We ran r2SCAN+U on triclinic CoFLiO4P (P-1, #2) and found that its unit cell volume is 170.7 Å³ and its number of atoms in the cell is 16.

When hexagonal AgAuNa2Te2 (P-6m2, #187) is calculated with DFT (r2SCAN), the unit cell volume (Z = 1) is 159.5 Å³ and the volume per atom is 26.59 Å³.

When GaAl3N3As (Cm) is calculated with DFT (PBEsol), the unit cell volume is 213.4 Å³ and the number of atoms in the cell is 16.

We ran DFT (PBEsol) on Cs2Cd2Br5Cl (I4/mmm) and found that its unit cell volume is 641.0 Å³ and its number of atoms in the cell is 20.

When tetragonal CuPt9Ti2 (P4/mmm, #123) is calculated with DFT (r2SCAN), the unit cell volume is 178.0 Å³ and the number of formula units Z is 1.

When monoclinic Co2PdPt2 (C2/m, #12) is calculated with PET-OMat-S (machine-learned potential), the unit cell volume is 138.3 Å³, the number of formula units Z is 2 and the volume per atom is 13.83 Å³.

When orthorhombic Ge2SeTe (Pmm2, #25) is calculated with optPBE-vdW, the unit cell volume is 107.7 Å³ and the number of formula units Z is 1.

We ran SG4 on monoclinic AsCd2Ge2P2Sb (C2, #5) and found that its unit cell volume is 395.4 Å³, its number of formula units Z is 2 and its volume per atom is 24.72 Å³.

We ran DFT (PBE) on LaBiSe3 (Pnma) and found that its unit cell volume (20 atoms) is 577.6 Å³ and its volume per atom is 28.88 Å³.

We ran Stillinger-Weber (force field) on Cd3HgS2Se2 (Pmm2) and found that its unit cell volume is 210.6 Å³, its number of atoms in the cell is 8 and its volume per atom is 26.32 Å³.

We ran rVV10 on trigonal NbSe3TaTe (P3m1, #156) and found that its unit cell volume is 145.7 Å³ and its number of formula units Z is 1.

We ran r2SCAN+SOC on zinc-blende HgSe and found that its unit cell volume is 235.9 Å³, its number of formula units Z is 4 and its volume per atom is 29.49 Å³.

When TaSi2C3 (P3m1) is calculated with N12, the unit cell volume is 67.32 Å³ and the number of formula units Z is 1.

When tetragonal CuNb2Ru (P4/mmm, #123) is calculated with MS-PBEl, the unit cell volume is 60.25 Å³ and the number of formula units Z is 1.

We ran DFT (PBEsol) on stannite CuInS4Zn2 and found that its unit cell volume (16 atoms) is 319.4 Å³ and its volume per atom is 19.96 Å³.

When tetragonal Cu2RhTi (P4/nmm, #129) is calculated with DFT (r2SCAN), the unit cell volume is 106.5 Å³ and the number of formula units Z is 2.

When monoclinic C2CuFeO6 (C2/m, #12) is calculated with r2SCAN+U+rVV10, the unit cell volume (20 atoms) is 226.8 Å³.

We ran SevenNet-0 (machine-learned potential) on rhombohedral Ag4Bi2Na (R-3m, #166) and found that its unit cell volume (hexagonal axes, 21 atoms) is 507.8 Å³.

When tetragonal BiGeInS4 (I-4m2, #119) is calculated with DFT (LDA), the unit cell volume is 305.1 Å³ and the number of formula units Z is 2.

We ran DFT (PBEsol) on orthorhombic SnTi3 and found that its unit cell volume (16 atoms) is 277.8 Å³.

We ran DFT (PBEsol) on rhombohedral Cd2Hg2STe3 (R3m, #160) and found that its unit cell volume (hexagonal axes, 24 atoms) is 769.0 Å³.

We ran SevenNet-l3i5+D3(BJ) (machine-learned potential) on orthorhombic Ge5SiSn2 (Fmm2, #42) and found that its unit cell volume (32 atoms) is 798.5 Å³.

When YAgSe2 (P-421m) is calculated with PET-OMat-S+D3(BJ) (machine-learned potential), the unit cell volume is 187.8 Å³, the number of atoms in the cell is 8 and the volume per atom is 23.47 Å³.

When SrCaAg2As2 (P-3m1) is calculated with DFT (LDA), the unit cell volume is 133.1 Å³ and the number of atoms in the cell is 6.

When Li3VF6 (Pna21) is calculated with r2SCAN+U, the unit cell volume (Z = 4) is 401.6 Å³.

When trigonal Cd3HgSe4Sn4 (P3m1, #156) is calculated with hybrid DFT (HSE06) (remark: doubtful: this method may have relaxed the cell to another structure than the given one), the unit cell volume is 353.3 Å³ and the number of atoms in the cell is 12.

We ran DFT (PBEsol) on TlGeGaF6 (P3) and found that its unit cell volume is 153.5 Å³, its number of atoms in the cell is 9 and its volume per atom is 17.05 Å³.

We ran DFT (LDA) on w-BN (P63mc, #186) and found that its unit cell volume (4 atoms) is 23.19 Å³.

We ran DFT (r2SCAN) on PdBi2 (I4/mmm) and found that its unit cell volume (Z = 2) is 151.4 Å³ and its volume per atom is 25.24 Å³.

When monoclinic HfNZr (P2/m, #10) is calculated with hybrid DFT (HSE06), the unit cell volume is 95.40 Å³ and the number of atoms in the cell is 6.

We ran DFT (r2SCAN) on tetragonal CaIn2Sc (P4/mmm, #123) and found that its unit cell volume (Z = 1) is 100.3 Å³.

When rhombohedral NiPdSiSr (R3m, #160) is calculated with WC, the unit cell volume (hexagonal axes, Z = 3) is 232.5 Å³.